Computed values

Task: estimate the MACE-MPA-0+D3(BJ) (machine-learned potential) result for CaRhO6Br (P312) (on the lattice of SrRhO6Br).
Answer: C<sub>44</sub> 15.48 GPa, ν (Hill average) 0.255, polycrystalline P-wave velocity 4.317 km/s, polycrystalline transverse sound velocity 2.477 km/s and Θ<sub>D</sub> (elastic) 338.4 K

Task: estimate the HSE06, as a correction to r²SCAN+rVV10 result for the (110) surface of K2HgSnSe4 (I-42m) (remark: about 2.2 eV more on a face of like energy).
Answer: HSE06 E<sub>vac</sub> − E<sub>VBM</sub> at the most stable surface 4.06 eV and depth of the HSE06 conduction band minimum below the vacuum level 1.55 eV